Simulation summary

r²SCAN run on La2Zr3O9 [P-1] finished: electronic dielectric constant = 4.66, lowest optical phonon frequency at Γ = 85 1/cm, highest zone-centre phonon wavenumber with the longitudinal-optical (LO) correction = 742 1/cm, average frequency ω_avg of the polar lattice vibrations = 199 1/cm
r²SCAN+rVV10 run on CsTlPbBi2 [I-4m2] finished: absorptive part ε_2 of the interband dielectric function averaged from 800 to 2500 nm = 18
PBE0 run on α-aluminium oxide [R-3c], defect pair of a silicon substitutional on aluminum and a hydrogen interstitial (Si_Al–H_i) (remark: Si_Al–H_i(-2) has rearranged away from the named sites) finished: (-/2-) level relative to the valence band maximum = 7.01 eV
r²SCAN run on CaAuGa2Al [Imm2] finished: unscreened Drude ħω_p = 5.49 eV, minimum Drude plasma frequency over polarization directions = 5.26 eV, energy of the lowest plasmon mode = 13.18 eV, solar absorptance of an opaque sample = 42 %, luminous transmittance T_lum for a 10 nm thin film = 16 %, hyperbolic bandwidth = 0.00 eV
GGA-PBEsol run on gallium vanadate (GaVO4) [P2/c] (remark: doubtful) finished: reciprocal of the direction-averaged inverse hole effective mass = 1.028 mₑ
r²SCAN run on ScInPbCl6 [P312] (remark: without LO-TO splitting) finished: highest phonon wavenumber at q = 0 (without LO–TO splitting) = 272 1/cm
r²SCAN run on CaSiAs2 [I-42d] (remark: signs depend on the cell's orientation) finished: r63 (ionic) = -5.66 pm/V, r41 (ionic) = -0.18 pm/V
r²SCAN run on CaZn7O8 [P3m1], +0.75% equibiaxial strain in (10-10) finished: lowest zone-centre optic mode frequency (negative when imaginary) = 84.11 1/cm, orientationally averaged electronic relative permittivity ε_r,∞ = 4.166, direction-averaged n(0) = 2.041
rev-vdW-DF2 run on LiH2I [P21/m] finished: Hill-averaged shear modulus G_H = 4.66 GPa, Young's modulus (Voigt–Reuss–Hill average) = 11.69 GPa, Poisson's ratio (Voigt–Reuss–Hill average) = 0.253
r²SCAN run on La5C2Cl9 [P-1] finished: slope of E_g versus pressure = -45.7 meV/GPa, calculated volumetric deformation potential of the energy gap = 1.64 eV, calculated derivative of the smallest direct gap with respect to ln V = 1.28 eV, bulk modulus −V(∂P/∂V) = 36.0 GPa
r²SCAN+rVV10 run on amorphous Al38Nb30Mg18Hf14 oxide (remark: a learned potential made the glass) finished: density = 4.687 g/cm^3, elastic modulus (E) = 115.215 GPa, mean coordination of the cations = 5.184, average bond length = 1.942 angstrom, ΔE_f = -3.123 eV per atom
LDA run on Ru3Co2 [I4/mmm], +2.4% uniaxial strain along [001], other dimensions held finished: strain energy = 9.527 meV/atom, uniaxial stress (tension positive) = 10.40 GPa
r²SCAN run on YCuGa3 [I-4m2] finished: worst-axis resistivity scaling figure of merit ρ_0 × λ = 30.5 ×10⁻¹⁶ Ω m²
PET-OMat-S (machine-learned potential) run on LaB2C [R-3m] finished: second-order elastic constant C44 = 79.41 GPa, highest Γ-point phonon frequency of the simulation cell = 1367 1/cm, Poisson's ratio (Voigt–Reuss–Hill average) = 0.210, polycrystalline longitudinal elastic wave velocity v_l = 7.057 km s⁻¹, v_t (polycrystal) = 4.278 km s⁻¹, Debye temperature from elastic constants = 602.2 K
r²SCAN + spin-orbit coupling run on barium cyanate (BaC2O2N2) [R-3c], positive charge carriers (holes) (remark: The holes are so heavy that they may hop rather than move in bands, which the calculation assumes) finished: thermoelectric power at 600 K and a carrier density of 1e+18 cm⁻³ = 830 μV/K, thermoelectric power at 600 K and a carrier density of 1e+19 cm⁻³ = 632 μV/K, thermoelectric power at 600 K and a carrier density of 1e+20 cm⁻³ = 434 μV/K, thermoelectric power at 600 K and a carrier density of 1e+21 cm⁻³ = 235 μV/K
r²SCAN run on CaAl2GeO6 [C2/c] finished: calculated smallest direct band-gap energy E_g,dir = 4.12 eV
r²SCAN run on Ba2Pd3Ga4Sn [P-4m2] finished: average Bader volume of Ba = 25.4 Å³, average Bader volume of Pd = 23.9 Å³, average Bader volume of Ga = 18.6 Å³, average Bader volume of Sn = 25.6 Å³
r²SCAN run on BaSrAuGe2Si [Fmmm] finished: lightness (L*) = 72, CIELAB a* (+ red, − green) = -1, color parameter b* = 0.00, C*_ab = 1
r²SCAN run on MgRu2O6 [P-31m], for T = 600 K finished: lattice thermal conductivity along the a axis = 2.8 W/(m K), κ_L along b = 2.8 W/(m K), c-axis lattice thermal conductivity = 1.8 W/(m K)
r²SCAN run on Ir3B2 [Fdd2] finished: Fermi-level DOS projected onto Ir 5d orbitals (per eV per Ir atom) = 0.81, Fermi-level DOS projected onto B 2p orbitals (per eV per B atom) = 0.10
r²SCAN run on hafnium dodecaboride (HfB12) [Fm-3m] finished: reflectance at 589 nm = 25.50 %, RI at 589 nm = 1.324, k (589 nm) = 1.307, RI at 193 nm = 2.173, k (193 nm) = 1.599
HSE run on LiNd3SiS7 [P63] (remark: 4f levels left out) finished: calculated E_gap = 2.75 eV
r²SCAN run on Yb2Pd6In13 [C2/m] finished: hyperbolic bandwidth = 0.00 eV, absorptive part ε_2 of the interband dielectric function averaged from 800 to 2500 nm = 52
r²SCAN with HSE06 band edges run on LN-type zinc metastannate, lithium substitutional on zinc (Li_Zn), at the defect's most favorable μ limit finished: E_f(q = +1, E_F = E_VBM) = 1.26 eV, E_f(q = 0, E_F = E_VBM) = 1.92 eV, E_f(q = -1, E_F = E_VBM) = 2.71 eV
HSE run on InGaAs2 [Pna21] finished: calculated smallest direct band-gap energy E_g,dir = 0.90 eV, calculated E_g (with SOC) = 0.77 eV [measured: Ga0.5In0.5As (alloy, F-43m): band gap = 0.81 eV]
r²SCAN run on YGe [Cmcm] finished: Ge-site V_zz = -11.2 ×10²¹ V/m², η_Q(Ge) = 0.31, Ge quadrupolar coupling constant C_Q (absolute value) = 53.0 MHz, highest Ge NQR frequency = 8.77 MHz
rev-vdW-DF2 run on SrCu2Te2 [I4/mmm] (remark: without LO-TO splitting) finished: highest phonon wavenumber at q = 0 (without LO–TO splitting) = 150 1/cm
r²SCAN+rVV10 run on WO3(001) covered by fcc Co(100) (remark: this method failed a lab check: work of separation) finished: W_sep = 1.13 J/m2
r²SCAN run on Fe4P6ON12 [I-43m] finished: average Bader volume of Fe = 12.5 Å³, average Bader volume of P = 3.3 Å³, average Bader volume of O = 16.3 Å³, average Bader volume of N = 14.6 Å³
HSE run on MgPb2SnS4 [C2/m] finished: enthalpy of formation = -0.71 eV per atom
r²SCAN run on Na2Li2ZrO4 [C2/m] finished: lowest zone-centre optic mode frequency (negative when imaginary) = 152.8 1/cm, orientationally averaged electronic relative permittivity ε_r,∞ = 3.073, direction-averaged n(0) = 1.753
Boltzmann equation in the hybrid HSE06, with Ag's mass set to 6.9 run on AgAlTe2 [I-42d], temperature: 300, grain: 20, mass of: Ag, mass: 6.9 finished: direction-averaged κ_L (20 nm grains, 300 K, HSE06 phonon BTE, one element's mass modified) = 1.50 W/(m K)